Computed values

- triclinic C16H10Cl4O6Zn [P-1], H-site vacancy, site 2i at 0.5 0.63 0.51, in equilibrium with the phases into which the crystal would decompose: r²SCAN+rVV10 with HSE06 band edges (remark: further charges may be stable) formation energy with Fermi level at valence band top (charge 0) 1.19 eV, formation energy with Fermi level at valence band top (charge -1) 3.32 eV
- triclinic vanadium sulfide V3S5 [P1]: r²SCAN+U and PBEsol+U (remark: signs depend on the cell's orientation) piezoelectric stress coefficient (e11) 0.93 C/m², piezoelectric stress coefficient (e12) 0.48 C/m², piezoelectric stress coefficient (e13) -1.02 C/m², piezoelectric stress coefficient (e14) 0.03 C/m², piezoelectric stress coefficient (e15) -0.35 C/m², piezoelectric stress coefficient (e16) -0.20 C/m²
- Sc4Sb2PS [P4/mmm]: GGA-PBEsol lowest optical phonon at the zone centre (negative if imaginary) 67.93 cm⁻¹
- CuAg5Zn2 [Amm2]: r²SCAN mean Bader basin volume (Cu) 13.7 Å³, mean Bader basin volume (Ag) 17.1 Å³, mean Bader basin volume (Zn) 13.3 Å³
- cubic scandia [Ia-3], Zr-for-Sc substitution neighboring an O-site vacancy: HSE net spin moment (charge +3) 0 μB, net spin moment (charge +2) 1 μB, net spin moment (charge +1) 0 μB, net spin moment (charge 0) 1 μB, net spin moment (charge -1) 0 μB, net spin moment (charge -2) 1 μB
- MgCdZn2O4 [I-4m2]: GGA-PBEsol volume 10.6 Å³ per atom
- MgV4O8 [C2]: r²SCAN+U bulk modulus 132 GPa
- ferroelectric orthorhombic zirconium dioxide, +4.5% shear strain between [010] and [100]: GGA-PBEsol hole mass (harmonic mean over directions) 1.672 m_e, energy relative to the unstrained cell 8.647 meV/atom, shear stress 5.407 GPa
- tetragonal intermetallic Na4HgTl3 [P-4m2]: r²SCAN calculated band gap with spin-orbit coupling 0.00 eV
- orthorhombic cerium rhodium silicide CeRh2Si (170) surface [Cmcm]: r²SCAN surface energy 1.52 J/m²
- tetragonal intermetallic BaAg5Cd [I-4m2]: r²SCAN states at the Fermi level 0.49 per eV per atom
- CsLaPbF6 [P3], neutral Li interstitial, 27-atom cell: r²SCAN net spin moment of the cell 1 μB, largest spin moment on one atom 0.125 μB